Cu2HgSSe3Sn (Cm) | HSE06 hybrid DFT | ΔE_mix vs. I-42m Cu2HgSnSe4 and I-42m Cu2HgSnS4: 2.252 meV/atom